SOGGA predicts that TaPd6Zn in P4/mmm, tetragonal has a unit cell volume (Z = 1) of 115.5 Å³. r²SCAN predicts that Sr2SnPbO6 in Fm-3m has a cell volume V (40 atoms) of 571.7 Å³ and a volume per atom of 14.29 Å³. r²SCAN predicts that CaAlSiH in P3m1, trigonal has a unit cell volume of 69.76 Å³, a number of formula units Z of 1 and a volume per atom of 17.44 Å³. SevenNet-0 (machine-learned potential) gives Cr2Fe in Fmmm a unit cell volume (Z = 4) of 137.3 Å³ and a volume per atom of 11.45 Å³. PBEsol gives W5Ag3 in Immm a cell volume V (16 atoms) of 254.8 Å³. r²SCAN gives cubic germanium telluride a unit cell volume (8 atoms) of 213.5 Å³. r²SCAN predicts that HfTi2N in Cmmm, orthorhombic has a conventional cell volume of 118.4 Å³ and a number of formula units Z of 2. HSE06+D3(BJ) predicts that oxygen (O) in P42/mnm, tetragonal (remark: doubtful: it relaxed to a cell whose proportions differ from the given one's by over 8%) has a unit cell volume of 76.81 Å³ and a number of atoms in the cell of 4. LAK predicts that CsRb2Na3P2 in P3m1, trigonal has a cell volume of 272.2 Å³ and a number of formula units Z of 1. r²SCAN gives Fe5Pd2Pt5 in C2/m a unit cell volume (Z = 2) of 340.3 Å³ and a volume per atom of 14.18 Å³. r2SCAN+D3 gives Li3NiCoMnO6 in C2 a volume of the unit cell (24 atoms) of 196.8 Å³. HSEsol+SOC gives La3FeBi in R3m, rhombohedral a unit cell volume (hexagonal axes, 15 atoms) of 421.8 Å³. PET-OMAD-S+D3(BJ) (machine-learned potential) gives sphalerite zinc selenide a conventional cell volume (Z = 4) of 173.3 Å³ and a volume per atom of 21.66 Å³. r2SCAN+rVV10 predicts that Ag3VO4 in I-42m has a unit cell volume (16 atoms) of 238.6 Å³. r²SCAN gives corundum-type Mg4Nb2O9 a unit cell volume (30 atoms) of 322.8 Å³ and a volume per atom of 10.76 Å³. SCAN+rVV10 predicts that ordered MgMo0.5W0.5Se4 in C2, monoclinic has a unit cell volume (24 atoms) of 594.1 Å³ and a volume per atom of 24.75 Å³. r²SCAN predicts that In4V2O7 in P-3m1, trigonal has a volume of the unit cell (13 atoms) of 226.0 Å³ and a volume per atom of 17.39 Å³. PBEsol predicts that WPd3 in Fmmm has a unit cell volume (16 atoms) of 232.4 Å³. MACE-MPA-0 (machine-learned potential) gives IrCoSi2 in Pmn21, orthorhombic (remark: doubtful: it relaxed to a cell whose proportions differ from the given one's by over 8%) a conventional cell volume (Z = 2) of 105.9 Å³. r²SCAN predicts that Zr2RuCo3 in R-3m, rhombohedral (remark: doubtful: the cells may be in different spin or electronic states, so their differences needn't come from the stated change) has a unit cell volume (hexagonal axes) of 254.3 Å³ and a number of formula units Z of 3. r2SCAN+U+rVV10 predicts that HgMnBr5 in P-1 has a unit cell volume (Z = 2) of 407.7 Å³. LDA predicts that NiAl2 in C2/m, monoclinic has a unit cell volume (12 atoms) of 152.5 Å³. r2SCAN+rVV10 gives As2TeS2 in C2/m a volume of the conventional unit cell of 493.4 Å³ and a number of formula units Z of 4. PBEsol predicts that monoclinic copper germanium sulfide has a unit cell volume (Z = 4) of 430.6 Å³ and a volume per atom of 17.94 Å³.